r²SCAN gives Pb2ZnSeTe2 (P3m1) a unit-cell volume (6 atoms) of 187.7 Å³ and a volume per atom of 31.29 Å³. r²SCAN+D4 predicts that ordered Mg0.4Hg0.4Zn0.2Te (R3m, #160) has a cell volume (hexagonal axes, 30 atoms) of 989.5 Å³ and a volume per atom of 32.98 Å³.